First-principles data

- HfN in P6₃/mmc, #194: HSE06 unit cell volume (4 atoms) 46.32 Å³, volume per atom 11.58 Å³
- Sc₂NiZn in Fm-3m, #225: r2SCAN unit cell volume 271.6 Å³, number of formula units Z 4
- MgZn₃TeS₃ in Pmn2₁, #31: r²SCAN+rVV10 unit cell volume 354.7 Å³, number of atoms in the cell 16, volume per atom 22.17 Å³
- LuMgPt₂Bi₂ in P-4m2, #115: r²SCAN+rVV10 unit cell volume 139.1 Å³, number of formula units Z 1
- Ba2ZnO2Br2 in C2/m: LDA unit cell volume (14 atoms) 317.0 Å³
- Ag₂MgInF₇ weberite: r2SCAN unit cell volume 616.4 Å³, number of atoms in the cell 44, volume per atom 14.01 Å³
- LiAgTe in F-43m, #216: HSEsol unit cell volume (12 atoms) 276.4 Å³, volume per atom 23.03 Å³
- LiCuFe2S4 in Pc: r2SCAN unit cell volume (16 atoms) 301.6 Å³
- HgMg₃S₂Se₂ in P3m1, #156: LDA unit cell volume 197.7 Å³, number of formula units Z 1
- Ag₂Cd₂In₂TeSe₅ in P1, #1: HSE06 unit cell volume 354.3 Å³, number of formula units Z 1
- Ca₂Pt₈P in P-6m2, #187: r2SCAN unit cell volume 198.4 Å³, number of atoms in the cell 11
- TaMo in Pm-3m: HSE12s unit cell volume (2 atoms) 32.94 Å³, volume per atom 16.47 Å³
- Tb5YN4 in P-3m1: PBEsol unit cell volume (Z = 1) 181.1 Å³
- Ba₃Mg₂As₄ in C2/m, #12: PBEsol unit cell volume (Z = 2) 516.2 Å³, volume per atom 28.68 Å³
- MgYZn₂Hg in I-4m2, #119: HSEsol unit cell volume (10 atoms) 200.7 Å³
- Ti₂S in P6₃/mmc, #194: LDA unit cell volume (6 atoms) 90.67 Å³